- Cr3MnAl2 [#99]: r2SCAN density 5.37 g/cc
- LaNiPdSnSb [P4/nmm]: r2SCAN density 8.43 g/cc